Computed values

Task: estimate the PBEsol+DMFT at 600 K result for monoclinic Na2RhO3 [C2/m] (double counting: following, kelvin: 600).
Answer: DMFT magnetic-ion character of the band-edge states (lesser of the two edge values, 0 if there is no gap or a broad band defines it) 0.0 % and electronic heat capacity coefficient by DMFT 30.6 mJ/(mol K²)

Task: estimate the PET-OMAD-S (machine-learned potential) result for trigonal CaGaSiH [P3m1].
Answer: lowest Γ-point phonon frequency excluding acoustic modes (imaginary reported as negative) 158.4 cm⁻¹, mean coefficient of linear thermal expansion at room temperature 18.91 ppm/°C, in-plane (⊥ c) coefficient of linear thermal expansion at room temperature 5.369 ppm/°C, CTE ∥ c at room temperature 46.01 ppm/°C, Gruneisen gamma at room temperature 1.539 and isobaric heat capacity at room temperature 77.36 J/(mol K)